DFT results

1. orthorhombic In3Fe13 [Amm2, #38]: PET-OMat-S (machine-learned potential) cell volume 427.6 Å³, number of atoms in the cell 32
2. FeNi15Zn4 [P-1]: DFT-r2SCAN cell volume (40 atoms) 444.0 Å³, volume per atom 11.10 Å³
3. orthorhombic Zn2Cd2STeSe2 [Amm2, #38]: DFT-HSE06 cell volume 424.6 Å³, number of formula units Z 2, volume per atom 26.54 Å³
4. rhombohedral SnCaN2 [R-3m, #166]: DFT-HSE06 cell volume (hexagonal axes, Z = 3) 155.3 Å³
5. orthorhombic TiBa2S3Se [Immm, #71]: DFT-r2SCAN cell volume 373.1 Å³, number of formula units Z 2
6. monoclinic PdKP [P21/c, #14]: DFT-r2SCAN cell volume 292.2 Å³, number of formula units Z 4
7. orthorhombic BePa2B10 [Pbam, #55]: DFT-r2SCAN cell volume (Z = 2) 244.1 Å³
8. trigonal Li2Ba3ZrP4O16 [P-3, #147]: DFT-PBEsol cell volume 369.2 Å³, number of atoms in the cell 26
9. tetragonal Sn2InZr [P4/mmm, #123]: DFT-PBEsol cell volume (4 atoms) 91.33 Å³
10. hexagonal SnAgSc [P63mc, #186]: MACE-MPA-0 (machine-learned potential) cell volume 132.7 Å³, number of atoms in the cell 6
11. cubic europium hexaboride [Pm-3m, #221]: r2SCAN0 cell volume (Z = 1) 72.31 Å³, volume per atom 10.33 Å³
12. tetragonal Sc2GeSi2 [P4/mbm, #127]: DFT-r2SCAN cell volume (Z = 2) 178.6 Å³